First-principles data

- BaIrGa in P4/nmm: DFT (r2SCAN) conventional cell volume (6 atoms) 162.4 Å³